crystal & symmetry & case & functional & remark & result \\
\hline
YSc$_3$Se$_6$ & P2$_1$/m & Se self-interstitial (Se$_{i}$) & HSE06 & - & charge-state transition level (2+/0) referenced to the VBM 0.36 eV; charge-state transition level (2+/0) under the CBM 0.81 eV \\
Ca$_2$Sb$_2$S$_5$ & P2$_1$/c & Sb self-interstitial (Sb$_{i}$) & r2SCAN+rVV10 with HSE06 band edges & further charges may be stable & charge-state transition level (3+/2+) referenced to the VBM 0.18 eV; charge-state transition level (3+/2+) under the CBM 1.96 eV; charge-state transition level (2+/+) referenced to the VBM 1.13 eV; charge-state transition level (2+/+) under the CBM 1.01 eV; charge-state transition level (+/0) referenced to the VBM 1.38 eV; charge-state transition level (+/0) under the CBM 0.76 eV \\
sinoite (Si$_2$N$_2$O) & - & vacant O site paired with the H interstitial (Va$_{O}$–H$_{i}$) & HSE06 & v_O–H_i(+3) is lower with its parts further apart; the atom fills the vacancy & charge-state transition level (3+/+) referenced to the VBM 0.01 eV; charge-state transition level (3+/+) under the CBM 6.59 eV \\
TaOI$_2$ & C2/m & vacant Ta site (VTa) & HSE06 & - & charge-state transition level (0/-) referenced to the VBM 0.76 eV; charge-state transition level (0/-) under the CBM 0.92 eV; charge-state transition level (-/2-) referenced to the VBM 1.21 eV; charge-state transition level (-/2-) under the CBM 0.47 eV; charge-state transition level (2-/3-) referenced to the VBM 1.24 eV; charge-state transition level (2-/3-) under the CBM 0.44 eV \\
zinc-blende Ge$_{0.5}$Si$_{0.5}$ & - & B substituting for Ge (BGe) & HSE06 & - & charge-state transition level (0/-) referenced to the VBM 0.03 eV \\
non-crystalline Al$_2$O$_3$ & - & S substituting for Al (SAl), site-averaged & HSE06 & this method failed its lab check; a learned potential made the glass & charge-state transition level (3+/+) referenced to the VBM 1.51 eV; charge-state transition level (3+/+) under the CBM 3.95 eV \\
β-HfMo$_2$O$_8$ & C2/c & Nb substituting for Mo (NbMo) & HSE06 & - & charge-state transition level (2+/+) referenced to the VBM 1.08 eV; charge-state transition level (2+/+) under the CBM 3.29 eV; charge-state transition level (+/-) referenced to the VBM 1.51 eV; charge-state transition level (+/-) under the CBM 2.87 eV \\
rutile SnO$_2$ & P4$_2$/mnm & Mg substituting for Sn (MgSn) & r2SCAN & - & charge-state transition level (0/-) referenced to the VBM 0.07 eV; charge-state transition level (-/2-) referenced to the VBM 0.59 eV \\
Sr3AlAs3 & Cmce & interstitial H & r2SCAN+rVV10 with HSE06 band edges & - & charge-state transition level (+/-) referenced to the VBM 1.03 eV; charge-state transition level (+/-) under the CBM 0.55 eV \\
ordered Hf$_{0.5}$Zr$_{0.5}$O$_2$ & Pc & Sc substituting for Hf paired with Si substituting for Hf (ScHf–SiHf), atomically ordered alloy & HSE06 & some electrons of Sc_Hf–Si_Hf(-2) may be the host's own; some electrons of Sc_Hf–Si_Hf(-3) may be the host's own & charge-state transition level (2-/3-) referenced to the VBM 5.16 eV; charge-state transition level (2-/3-) under the CBM 0.42 eV \\
non-crystalline ZrO$_2$ & - & Au substituting for Zr (AuZr), site-averaged & HSE06 & this method failed its lab check; a learned potential made the glass & charge-state transition level (0/-) referenced to the VBM 1.03 eV; charge-state transition level (0/-) under the CBM 4.18 eV; charge-state transition level (-/2-) referenced to the VBM 2.99 eV; charge-state transition level (-/2-) under the CBM 2.21 eV; charge-state transition level (2-/3-) referenced to the VBM 2.53 eV; charge-state transition level (2-/3-) under the CBM 2.68 eV \\
V$_2$O$_5$ & Cc & N substituting for O (N$_{O}$), at (0.33, 0.5, 0.32), Wyckoff 4a & r2SCAN with HSE06 band edges & further charges may be stable & charge-state transition level (3+/2+) referenced to the VBM 1.01 eV; charge-state transition level (3+/2+) under the CBM 1.96 eV; charge-state transition level (2+/+) referenced to the VBM 1.79 eV; charge-state transition level (2+/+) under the CBM 1.19 eV; charge-state transition level (+/-) referenced to the VBM 1.93 eV; charge-state transition level (+/-) under the CBM 1.04 eV \\